First-principles data

When rhombohedral Au$_{2}$AgPtCa$_{4}$ (space group R$\bar{3}$m) is calculated with r²SCAN, the absorption cross section per unit volume of a small sphere in water from 400 to 700 nm is 32 μm²/μm³ and the absorption cross section per unit volume of a small sphere in water from 700 to 1350 nm is 8.9 μm²/μm³.